Calculated properties

crystal & space group & method & result & measured \\
\hline
rhombohedral YB & R-3m, #166 & r²SCAN & plasma energy 4.2 eV; root mean square Fermi speed 0.35 ×10⁶ m/s; coupling weighted logarithmic mean phonon energy 20 meV; coupling weighted root mean square phonon energy 29 meV; lambda times mean square phonon energy 550 meV²; phonon energy below which half of lambda lies 18 meV & - \\
orthorhombic HfY$_{2}$N$_{3}$ & Immm, #71 & PBEsol with spin–orbit coupling & plasma energy 5.3 eV; root mean square Fermi speed 0.89 ×10⁶ m/s; states of both spins at Fermi level 0.18 per eV per atom; electron phonon coupling lambda 0.37; transport electron phonon coupling 0.43; phonon energy below which half of the transport coupling lies 45 meV & - \\
orthorhombic Ga$_{4}$RhSr & Pmma, #51 & r²SCAN & plasma energy 4.0 eV; root mean square Fermi speed 0.68 ×10⁶ m/s; states of both spins at Fermi level 0.26 per eV per atom; electron phonon coupling lambda 0.45; transport electron phonon coupling 0.45; phonon energy below which half of the transport coupling lies 12 meV & - \\
Ta4NbRh & Cmmm & PBEsol with spin–orbit coupling & plasma energy (a) 5.4 eV; plasma energy (b) 3.8 eV; plasma energy (c) 5.2 eV & - \\
cubic Rh$_{3}$Ti & Pm-3m, #221 & r²SCAN & plasma energy 6.2 eV; root mean square Fermi speed 0.50 ×10⁶ m/s; states of both spins at Fermi level 0.82 per eV per atom; electron phonon coupling lambda 0.42; transport electron phonon coupling 0.43; phonon energy below which half of the transport coupling lies 21 meV & - \\
cubic Be$_{13}$Ca & Fm-3c, #226 & r²SCAN & plasma energy 3.1 eV; root mean square Fermi speed 0.58 ×10⁶ m/s; coupling weighted logarithmic mean phonon energy 55 meV; coupling weighted root mean square phonon energy 61 meV; lambda times mean square phonon energy 720 meV²; phonon energy below which half of lambda lies 60 meV & - \\
ZrNiBi & F-43m & PBEsol with spin–orbit coupling & plasma energy 4.0 eV; root mean square Fermi speed 0.43 ×10⁶ m/s; states of both spins at Fermi level 0.65 per eV per atom; electron phonon coupling lambda 0.61; transport electron phonon coupling 0.77; phonon energy below which half of the transport coupling lies 10 meV & - \\
tetragonal Sn$_{2}$AgLi$_{2}$ & I4$_{1}$/amd, #141 & PBEsol with spin–orbit coupling & plasma energy (a) 4.6 eV; plasma energy (c) 3.8 eV & - \\
CaZn2Al2 & I4/mmm & r²SCAN & plasma energy 6.4 eV; root mean square Fermi speed 0.94 ×10⁶ m/s; coupling weighted logarithmic mean phonon energy 19 meV; coupling weighted root mean square phonon energy 24 meV; lambda times mean square phonon energy 180 meV²; phonon energy below which half of lambda lies 22 meV & - \\
tetragonal Pd$_{5}$Sc$_{4}$Y & P4/mmm, #123 & r²SCAN & plasma energy 5.3 eV; root mean square Fermi speed 0.62 ×10⁶ m/s; states of both spins at Fermi level 0.53 per eV per atom; electron phonon coupling lambda 0.30; transport electron phonon coupling 0.35; phonon energy below which half of the transport coupling lies 9.4 meV & - \\
hexagonal Ir$_{3}$LaB$_{2}$ & P6/mmm, #191 & PBEsol with spin–orbit coupling & plasma energy 4.0 eV; root mean square Fermi speed 0.47 ×10⁶ m/s; coupling weighted logarithmic mean phonon energy 11 meV; coupling weighted root mean square phonon energy 23 meV; lambda times mean square phonon energy 360 meV²; phonon energy below which half of lambda lies 8.9 meV & - \\
hexagonal Os & P6$_{3}$/mmc, #194 & r²SCAN & plasma energy 8.6 eV; root mean square Fermi speed 0.83 ×10⁶ m/s; states of both spins at Fermi level 0.57 per eV per atom; electron phonon coupling lambda 0.44; transport electron phonon coupling 0.49; phonon energy below which half of the transport coupling lies 20 meV & electron–phonon coupling constant = 0.4 \\
tetragonal ScGdGe & I4/mmm, #139 & PBEsol & plasma energy (carriers by spin, majority) 1.9 eV; plasma energy (carriers by spin, minority) 1.3 eV; electron phonon coupling lambda (carriers by spin, minority) 0.20; transport electron phonon coupling (carriers by spin, minority) 0.24 & - \\
4H-Ag & - & r²SCAN & plasma energy (a) 9.2 eV; plasma energy (c) 9.2 eV & Ag (Fm-3m): plasma energy = 9 eV (approximate, Drude plasma energy), plasma energy = 9.1 eV (300 K, infrared Drude fit) \\
cubic ZnCu$_{2}$Zr & Fm-3m, #225 & r²SCAN & plasma energy 4.5 eV; root mean square Fermi speed 0.60 ×10⁶ m/s; states of both spins at Fermi level 0.31 per eV per atom; electron phonon coupling lambda 0.34; transport electron phonon coupling 0.35; phonon energy below which half of the transport coupling lies 9.7 meV & - \\